DFT results

Task: estimate the r2SCAN result for BaNbS3 [Pm-3m].
Answer: spin polarisation at Fermi level 4 %

Q: What does r2SCAN give for Pt4Rh7Ru [P-3m1]?
A: The spin polarisation at Fermi level is 9 %.